Calculated properties

Task: estimate the r²SCAN result for cubic VCrAl₂ [Fm3̄m].
Answer: calculated bandgap energy 0.0 eV

Q: What does GW (G0W0@r2SCAN) give for hexagonal WSe₂ [P6₃/mmc] (start: r²SCAN)?
A: The calculated bandgap energy is 1.2 eV.
When it is measured, the band gap is 1.2 eV (2H, bulk, indirect).

Task: estimate the GW (G0W0@r2SCAN) result for tetragonal Hg₃BeS₄ [I4̄2m].
Answer: calculated bandgap energy 1.5 eV

Q: What does HSE12 give for a (100)-oriented orthorhombic Fe₅Ga surface [Cmmm] (7.8 Å slab)?
A: The calculated bandgap energy is 0.0 eV.

Task: estimate the HSE result for cubic LiRh₂Al [Fm3̄m].
Answer: calculated bandgap energy 0.0 eV

Q: What does r2SCAN-L give for monoclinic K₂Na₂SnO₄ [C2/m]?
A: The calculated bandgap energy is 1.4 eV.

Task: estimate the r²SCAN result for triclinic Cu₆MnCm₄S₁₀ [P1̄].
Answer: calculated bandgap energy 1.6 eV

Q: What does HSE give for rhombohedral KNi₂S₃ [R3̄m]?
A: The calculated bandgap energy is 1.4 eV.

Task: estimate the r²SCAN result for orthorhombic Dy₂Se₃ [Pnma] (remark: 4f levels left out).
Answer: calculated bandgap energy 0.7 eV

Task: estimate the r2SCAN+rVV10 result for tetragonal Ba₃Sb₂ [I4̄2d].
Answer: calculated bandgap energy 0.3 eV

Q: What does ωB97X give for rhombohedral Cd₄PbSTe₄ [R3m] (remark: doubtful: the k-mesh, or the interpolation on it, may be too coarse)?
A: The calculated bandgap energy is 7.3 eV.

Task: estimate the r²SCAN result for monoclinic SrCaSc₂N₂O₂ [Pm].
Answer: calculated bandgap energy 2.4 eV

Task: estimate the rVV10 result for Ge2As2S2Te3 [R3m].
Answer: calculated bandgap energy 0.4 eV

Task: estimate the r2SCANh result for AuGaO2 [P63/mmc].
Answer: calculated bandgap energy 1.0 eV

Task: estimate the HSE result for half-Heusler LuNiSb [F4̄3m].
Answer: calculated bandgap energy 0.3 eV

Q: What does HISS+SOC give for cubic Ca₂HgPb [Fm3̄m] (remark: doubtful: the gap is so narrow that the bands may be crossed or inverted)?
A: The calculated bandgap energy is 0.1 eV.

Task: estimate the r2SCAN+U result for monoclinic NaFeAs₂O₇ [C2].
Answer: calculated bandgap energy 3.0 eV

Q: What does HSE give for monoclinic InAlBP₃ [Cm]?
A: The calculated bandgap energy is 1.3 eV.

Task: estimate the HSE06+D3 result for monoclinic ThSn₂S₄ [P2/c].
Answer: calculated bandgap energy 1.4 eV

Q: What does HISS give for tetragonal W₅Ti₃ [P4̄m2]?
A: The calculated bandgap energy is 0.0 eV.

Task: estimate the PBE0@PBE result for a nanosheet of Bi₂Te₃.
Answer: calculated bandgap energy 2.1 eV

Q: What does r²SCAN give for high-temperature Ru₂Ge₃?
A: The calculated bandgap energy is 0.5 eV.
In experiments on it, the band gap is 0.34 eV (high-temperature, thermal gap).

Task: estimate the DD-RSH-CAM result for tetragonal CuTlGeS₄ [I4̄] (fixed CuInGeS₄ cell).
Answer: calculated bandgap energy 1.9 eV

Q: What does HSE give for cubic BaAgP [P2₁3]?
A: The calculated bandgap energy is 1.5 eV.